Calculated properties

At the r2SCAN meta-GGA level, tetragonal CoSb2O6 (P4_2/mnm, tetragonal) shows a total magnetic moment per atom of 0.00 μB per atom.
According to r2SCAN meta-GGA, rhombohedral AuPd3BaK (R3m, rhombohedral) has a total magnetic moment per atom of 0.00 μB per atom.
At the DFT (PBE) level, hexagonal WMgO4 (P6_3mc, hexagonal) shows a total magnetic moment per atom of 0.00 μB per atom.
At the r2SCAN meta-GGA level, monoclinic NpNa5O6 (C2/m, monoclinic) shows a total magnetic moment per atom of 0.00 μB per atom.
According to r2SCAN+rVV10, Tb2TcIn (Fm-3m) (remark: 4f moments left out) has a total magnetic moment per atom of 0.00 μB per atom.
According to DFT (PBE), orthorhombic Sn2Ca2SrBa (Pmn2_1, orthorhombic) has a total magnetic moment per atom of 0.00 μB per atom.
According to r2SCAN+U+rVV10, rhombohedral ThMnNa3Cl9 (R-3, rhombohedral) (remark: the magnetic order is undecided) has a total magnetic moment per atom of 0.36 μB per atom.
At the r2SCAN meta-GGA level, tetragonal BiMnRaSb (I4/mmm, tetragonal) shows a total magnetic moment per atom of 0.00 μB per atom.
According to r2SCAN meta-GGA, DyPdGa (Pnma) (remark: 4f moments left out) has a total magnetic moment per atom of 0.00 μB per atom.
At the r2SCAN+rVV10 level, KSc2InSe4 (C2/m) shows a total magnetic moment per atom of 0.00 μB per atom.
At the r2SCAN meta-GGA level, rhombohedral MgH2 (R3, rhombohedral) shows a total magnetic moment per atom of 0.00 μB per atom.
At the DFT (PBE) level, tetragonal GaFe6As (P4/mmm, tetragonal) shows a total magnetic moment per atom of 1.44 μB per atom.
According to r2SCAN meta-GGA, orthorhombic GaPd (Pnma, orthorhombic) has a total magnetic moment per atom of 0.00 μB per atom.
According to rev-vdW-DF2, rhombohedral ZnSb2Br2 (R-3m, rhombohedral) has a total magnetic moment per atom of 0.00 μB per atom.
At the r2SCAN meta-GGA level, tetragonal TiCaN2 (P4/nmm, tetragonal) shows a total magnetic moment per atom of 0.00 μB per atom.
According to HSE06 hybrid DFT, orthorhombic MnK2Se2 (Ibam, orthorhombic) has a total magnetic moment per atom of 0.00 μB per atom.
At the HSE06 hybrid DFT level, frankdicksonite (BaF2) shows a total magnetic moment per atom of 0.00 μB per atom.
According to DFT (PBE), hexagonal Be3Co2Hf (P6/mmm, hexagonal) has a total magnetic moment per atom of 0.00 μB per atom.
At the r2SCAN meta-GGA level, tetragonal Be4RbAs3 (P4/mmm, tetragonal) shows a total magnetic moment per atom of 0.00 μB per atom.
At the r2SCAN meta-GGA level, orthorhombic Fe3BO6 (Pnma, orthorhombic) shows a total magnetic moment per atom of 0.00 μB per atom.
At the HSE06 hybrid DFT level, Cs2Ag2ZnP2 (C2/m) shows a total magnetic moment per atom of 0.00 μB per atom.
At the r2SCAN meta-GGA level, TaOsGa2 (Cmcm) shows a total magnetic moment per atom of 0.00 μB per atom.
At the DFT (PBE) level, CsNbN2 (Fd-3m) shows a total magnetic moment per atom of 0.00 μB per atom.
According to r2SCAN+U, tetragonal ReCrO5 (P4/n, tetragonal) has a total magnetic moment per atom of 0.00 μB per atom.
According to r2SCAN meta-GGA, defect chalcopyrite Al2ZnTe4 has a total magnetic moment per atom of 0.00 μB per atom.
According to r2SCAN+rVV10, tetragonal In3CsAs2Se2 (I-4m2, tetragonal) has a total magnetic moment per atom of 0.00 μB per atom.
At the r2SCAN+rVV10 level, Eu2H(BO3) (C2/m) shows a total magnetic moment per atom of 2.00 μB per atom.
According to r2SCAN meta-GGA, monoclinic InNi2Sc4Si4 (C2/m, monoclinic) has a total magnetic moment per atom of 0.00 μB per atom.
According to r2SCAN meta-GGA, Heusler Au2ZrIn (Fm-3m) has a total magnetic moment per atom of 0.00 μB per atom.
According to DFT (PBE), an atomically thin sheet of monoclinic VHfS4 (P2/m, monoclinic) (2-layer) has a total magnetic moment per atom of 0.17 μB per atom.
According to r2SCAN meta-GGA, tetragonal Al4Hf (I4/m, tetragonal) has a total magnetic moment per atom of 0.00 μB per atom.
According to r2SCAN meta-GGA, cubic Mg2Ba (Fd-3m, cubic) has a total magnetic moment per atom of 0.00 μB per atom.